crystal; space group; theory; result
Ag₆In₆La; Immm; r²SCAN; resistivity times mean free path along worst axis 21.2 ×10⁻¹⁶ Ω m²
AgYZr₂; P4mm; r²SCAN; "resistivity times mean free path along worst axis 30.1 ×10⁻¹⁶ Ω m²; spin polarisation of current -17 %"